Crystal  Space group  Functional  Volume of the unit cell (hexagonal axes) [Å³]  Number of formula units Z
rhombohedral nickel manganese titanium oxide NiMn₂TiO₆  R3, #146  r²SCAN+rVV10  294.3  3